Computed values

Pt14PdGe (space group Cmmm); DFT-r2SCAN; distance to the convex hull 31 meV atom⁻¹; cohesive energy E_c 5.53 eV atom⁻¹; Fermi-level density of states 1.01 per eV per atom; γ_bare 37.9 mJ/(mol K²); crystal density 19.59 g/cm³; formation enthalpy with spin-orbit coupling -0.047 eV atom⁻¹
PtPb2:Sb (3 Sb_Pb per 16 Pb sites); DFT-r2SCAN (remark: it fails the test of stability); volumetric change from elements to compound -8.51 %; enthalpy of formation from the elements -0.1722 eV/atom; energy above the convex hull of competing phases 0.1129 eV/atom
In2Mg4N (space group I41/amd); DFT-r2SCAN; C_V at 50 K 39.9 J/(mol K); C_V at 100 K 92.4 J/(mol K); C_V at 200 K 140.7 J/(mol K); C_V at 298 K 156.8 J/(mol K); C_V at 600 K 170.1 J/(mol K); C_V at 1000 K 172.9 J/(mol K)
fergusonite TaLuO4 (space group C2/c); DFT-r2SCAN; lowest zone-center optical phonon frequency (negative if imaginary) 101.7 cm⁻¹; directionally averaged linear coefficient of thermal expansion (CTE) at 300 K 6.782 ×10⁻⁶ K⁻¹; Grüneisen parameter at 300 K 1.334; heat capacity at constant pressure (300 K) 114.30 J/(mol K); entropy (298.15 K) 120.06 J/(mol K)
Ni2ZrHfSi4 (space group P4mm); PBEsol+DMFT; electronic heat capacity coefficient 10.696 mJ/(mol K²)
CrTi3B4 (space group Pm); DFT-r2SCAN; distance to the convex hull 73 meV atom⁻¹; cohesive energy E_c 6.08 eV atom⁻¹; Fermi-level density of states 0.38 per eV per atom; γ_bare 7.12 mJ/(mol K²); crystal density 4.99 g/cm³
Sr4Fe3O10 (space group I4/mmm); r²SCAN+U; distance to the convex hull 0.0 meV atom⁻¹; Fermi-level density of states 0.10 per eV per atom; γ_bare 4.2 mJ/(mol K²); crystal density 5.45 g/cm³
InZn2La8 (space group C2/m); DFT-r2SCAN; distance to the convex hull 27 meV atom⁻¹; cohesive energy E_c 3.59 eV atom⁻¹; Fermi-level density of states 1.01 per eV per atom; γ_bare 26.1 mJ/(mol K²); crystal density 6.45 g/cm³
Sn2CdNa6 (space group C2/m); DFT-r2SCAN; distance to the convex hull 2 meV atom⁻¹; cohesive energy E_c 1.80 eV atom⁻¹; Fermi-level density of states 0.05 per eV per atom; γ_bare 0.99 mJ/(mol K²); crystal density 3.09 g/cm³; formation enthalpy with spin-orbit coupling -0.237 eV atom⁻¹
CrS2 (space group R3m); r²SCAN+rVV10; S_vib(50 K) 3.0 J/(mol K); S_vib(100 K) 13.2 J/(mol K); S_vib(200 K) 40.5 J/(mol K); S_vib(298 K) 63.6 J/(mol K); S_vib(600 K) 111.3 J/(mol K); S_vib(1000 K) 148.5 J/(mol K)
Mo2PbBaO6 (space group Fm-3m); PBEsol+DMFT; electronic heat capacity coefficient 15.47 mJ/(mol K²)
Zn2Ni4Y3 (space group C2/m); DFT-r2SCAN; distance to the convex hull 15 meV atom⁻¹; cohesive energy E_c 4.18 eV atom⁻¹; Fermi-level density of states 0.63 per eV per atom; γ_bare 13.41 mJ/(mol K²); crystal density 6.68 g/cm³
SnPd8Sb2 (space group Cm); DFT-r2SCAN; distance to the convex hull 32 meV atom⁻¹; cohesive energy E_c 4.18 eV atom⁻¹; Fermi-level density of states 0.37 per eV per atom; γ_bare 9.5 mJ/(mol K²); crystal density 10.87 g/cm³; formation enthalpy with spin-orbit coupling -0.429 eV atom⁻¹
Zn3AgRh2 (space group Cmmm); PBEsol+DMFT; electronic heat capacity coefficient 2.154 mJ/(mol K²)
SnCu2Pd8 (space group C2/m); DFT-r2SCAN; distance to the convex hull 13 meV atom⁻¹; cohesive energy E_c 4.22 eV atom⁻¹; Fermi-level density of states 0.61 per eV per atom; γ_bare 15.7 mJ/(mol K²); crystal density 11.24 g/cm³; formation enthalpy with spin-orbit coupling -0.226 eV atom⁻¹
Ti2PdN (space group Cmcm); DFT-r2SCAN; distance to the convex hull 22 meV atom⁻¹; cohesive energy E_c 5.84 eV atom⁻¹; Fermi-level density of states 0.48 per eV per atom; γ_bare 4.56 mJ/(mol K²); crystal density 7.09 g/cm³
SrLaNiRuO6 (space group Pc); r²SCAN+U; S_vib(50 K) 14 J/(mol K); S_vib(100 K) 56 J/(mol K); S_vib(200 K) 144 J/(mol K); S_vib(298 K) 217 J/(mol K); S_vib(600 K) 371 J/(mol K); S_vib(1000 K) 494 J/(mol K)
Bi5La9O5 (space group P4/n); r²SCAN+rVV10; distance to the convex hull 0.0 meV atom⁻¹; cohesive energy E_c 5.80 eV atom⁻¹; Fermi-level density of states 0.35 per eV per atom; γ_bare 15.6 mJ/(mol K²); crystal density 7.56 g/cm³; formation enthalpy with spin-orbit coupling -2.370 eV atom⁻¹
AlIrCoCr (space group F-43m); DFT-r2SCAN; distance to the convex hull 72 meV atom⁻¹; cohesive energy E_c 5.18 eV atom⁻¹; Fermi-level density of states 0.33 per eV per atom; γ_bare 3.12 mJ/(mol K²); crystal density 10.81 g/cm³; formation enthalpy with spin-orbit coupling -0.443 eV atom⁻¹
FeRh14Cu (space group Amm2); DFT-r2SCAN; distance to the convex hull 45 meV atom⁻¹; cohesive energy E_c 5.28 eV atom⁻¹; Fermi-level density of states 1.26 per eV per atom; γ_bare 47.5 mJ/(mol K²); crystal density 11.93 g/cm³
Be2GeSiN4 (space group I-42m); r²SCAN, harmonic; edge wavenumber ratio ν_high/ν_low for the first gap in the r2SCAN lattice vibration spectrum (1 in the absence of a gap) 1.11; zero-point energy E_ZP from r2SCAN phonons 109.9 meV atom⁻¹; harmonic vibrational entropy at 298 K from r2SCAN 68.0 J/(mol K)
CrMo5Ta6 (space group Immm); DFT-r2SCAN; distance to the convex hull 24 meV atom⁻¹; cohesive energy E_c 6.76 eV atom⁻¹; Fermi-level density of states 0.55 per eV per atom; γ_bare 15.6 mJ/(mol K²); crystal density 13.55 g/cm³; formation enthalpy with spin-orbit coupling -0.157 eV atom⁻¹
Zn4Te3Se (space group P-43m); r²SCAN+rVV10; volume V at T = 300 K 26.88 Å³/atom; density ρ at T = 300 K 5.58 g/cm³; static bulk modulus B_0 56 GPa; modulus of hydrostatic compression at a temperature of 0 K 55 GPa; modulus of hydrostatic compression at a temperature of 300 K 54 GPa; isobaric heat capacity at 300 K 192.8 J/(mol K)
UCe2Ba3N6 (space group C2/m); DFT-r2SCAN; distance to the convex hull 0.0 meV atom⁻¹; cohesive energy E_c 5.35 eV atom⁻¹; Fermi-level density of states 0.39 per eV per atom; γ_bare 11.2 mJ/(mol K²); crystal density 7.70 g/cm³; formation enthalpy with spin-orbit coupling -1.344 eV atom⁻¹
Bi2Mg (space group C2/m); r²SCAN+rVV10; distance to the convex hull 147 meV atom⁻¹; cohesive energy E_c 2.33 eV atom⁻¹; Fermi-level density of states 0.40 per eV per atom; γ_bare 2.82 mJ/(mol K²); crystal density 8.33 g/cm³; formation enthalpy with spin-orbit coupling -0.017 eV atom⁻¹
Ag2Pt5Fe (space group I4/mmm); DFT-r2SCAN; distance to the convex hull 41 meV atom⁻¹; cohesive energy E_c 5.00 eV atom⁻¹; Fermi-level density of states 0.48 per eV per atom; γ_bare 9.04 mJ/(mol K²); crystal density 16.78 g/cm³; formation enthalpy with spin-orbit coupling -0.129 eV atom⁻¹
SnLa3O (space group P-1); r²SCAN+rVV10; distance to the convex hull 108 meV atom⁻¹; cohesive energy E_c 5.42 eV atom⁻¹; Fermi-level density of states 0.53 per eV per atom; γ_bare 6.25 mJ/(mol K²); crystal density 6.26 g/cm³; formation enthalpy with spin-orbit coupling -1.618 eV atom⁻¹
Zr2Be2In (space group P4/mbm); a learned potential, harmonic, on a structure that the potential relaxed and DFT didn't; upper-to-lower edge frequency ratio of the lowest phonon band gap (machine-learning potential, 1 if no gap) 1.95; MLIP zero-point energy E_ZPE 50.5 meV atom⁻¹; vibrational entropy at 298 K from a machine-learning potential 123.0 J/(mol K)
HfTiSn (space group P4/nmm); DFT-r2SCAN; distance to the convex hull 23 meV atom⁻¹; cohesive energy E_c 5.18 eV atom⁻¹; Fermi-level density of states 0.49 per eV per atom; γ_bare 3.48 mJ/(mol K²); crystal density 9.28 g/cm³; formation enthalpy with spin-orbit coupling -0.412 eV atom⁻¹
Hf2SnSiO8 (space group Cmmm); DFT-r2SCAN; lowest zone-center optical phonon frequency (negative if imaginary) 83.96 cm⁻¹; directionally averaged linear coefficient of thermal expansion (CTE) at 300 K 3.436 ×10⁻⁶ K⁻¹; Grüneisen parameter at 300 K 0.917; heat capacity at constant pressure (300 K) 216.6 J/(mol K); entropy (298.15 K) 197.4 J/(mol K)
AlCu3Ca2 (space group P63/mmc); DFT-r2SCAN; distance to the convex hull 42 meV atom⁻¹; cohesive energy E_c 3.42 eV atom⁻¹; Fermi-level density of states 0.47 per eV per atom; γ_bare 6.66 mJ/(mol K²); crystal density 4.57 g/cm³
AuNi2Te3 (space group P-3m1); DFT-r2SCAN; distance to the convex hull 79 meV atom⁻¹; cohesive energy E_c 3.36 eV atom⁻¹; Fermi-level density of states 0.33 per eV per atom; γ_bare 4.74 mJ/(mol K²); crystal density 8.99 g/cm³; formation enthalpy with spin-orbit coupling -0.092 eV atom⁻¹